First-principles data

Q: What does DFT-r2SCAN give for Ca3 Cu6 Ga2 (Im-3m)?
A: The calculated bandgap energy is 0.0 eV.

Task: estimate the DFT-HSE06 result for Cd1 Cl2 Cs2 O6 V2 (Cm).
Answer: calculated bandgap energy 4.2 eV

Task: estimate the DFT-HSE06 result for Cr1 Hg3 O6 (P-1).
Answer: calculated bandgap energy 2.5 eV

Task: estimate the rSCAN result for Al1 Ba1 O6 Sr1 Ta1 (F-43m).
Answer: calculated bandgap energy 4.1 eV

Task: estimate the DFT-r2SCAN result for ordered PbS0.75Se0.25 (P4/mmm) (cell parameters taken from Ca4S3Se).
Answer: calculated bandgap energy 0.0 eV

Task: estimate the r2SCAN+rVV10 result for Rh2PtSnBi2 (P63/mmc).
Answer: calculated bandgap energy 0.0 eV

In experiments on unstrained CaO (rocksalt, Fm-3m), the band gap is 6.9 eV.
Q: What does DFT-HSE06 give for lime (CaO) (biaxially strained by -0.8% in the (111) plane)?
A: The calculated bandgap energy is 5.2 eV.

Task: estimate the LAK result for TaTiN2 (Pmn21) (on the lattice of TaWN2).
Answer: calculated bandgap energy 0.0 eV

Task: estimate the DFT-HSE06 result for Mo1 V5 (P-3m1).
Answer: calculated bandgap energy 0.0 eV

Q: What does DFT-HSE06 give for Ag1 Na1 Te1 (Cmme)?
A: The calculated bandgap energy is 2.6 eV.

In experiments on Pd2 Si2 Yb1 (I4/mmm), the band gap is 0 eV (ThCr2Si2 type, a metal, no gap).
Q: What does DFT-HSE06 give for Pd2 Si2 Yb1 (I4/mmm)?
A: The calculated bandgap energy is 0.0 eV.

Task: estimate the HSE12s result for Nb2MoCu (P4/mmm).
Answer: calculated bandgap energy 0.0 eV

Task: estimate the DFT-HSE06 result for Co2MnNiB2 (Fmm2) (+2.25% shear strain between [001] and [100]).
Answer: calculated bandgap energy 0.0 eV

Q: What does DFT-HSE06 give for S3 Sc1 Tb1 (Pnma) (remark: 4f levels left out)?
A: The calculated bandgap energy is 2.7 eV.

Q: What does DFT-r2SCAN give for B2 Na2 Se7 (C2/c)?
A: The calculated bandgap energy is 1.8 eV.

Q: What does DFT-HSE06 give for MnCoP (P-62m) (on the lattice of MnRhP)?
A: The calculated bandgap energy is 0.0 eV.